Simulation summary

Mg2Te2O7 (space group Cm), for T = 300 K; r²SCAN; 50% thermal conductivity accumulation frequency at 100 nm grain size: 70 cm⁻¹; 90% thermal conductivity accumulation frequency at 100 nm grain size: 308 cm⁻¹
ZnV2O6 (space group P-1), at 600 K; r²SCAN; 50% thermal conductivity accumulation frequency at 100 nm grain size: 72 cm⁻¹; 90% thermal conductivity accumulation frequency at 100 nm grain size: 617 cm⁻¹
TmRbO2 (space group R-3m), for T = 300 K; r²SCAN; 50% thermal conductivity accumulation frequency at 100 nm grain size: 95 cm⁻¹; 90% thermal conductivity accumulation frequency at 100 nm grain size: 172 cm⁻¹
CrMnCoO4 (space group P4122), for T = 600 K; r²SCAN+U; 50% thermal conductivity accumulation frequency at 100 nm grain size: 94 cm⁻¹; 90% thermal conductivity accumulation frequency at 100 nm grain size: 213 cm⁻¹